Calculated properties

DFT (r2SCAN) predicts that buetschliite (K2Ca(CO3)2) has a band edge's slope at 300 K (valence edge at a fixed lattice) of 0.50 meV/K, a band edge's zero point shift (valence edge at a fixed lattice) of 359 meV and a band edge's shift at 300 K (valence edge at a fixed lattice) of 441 meV.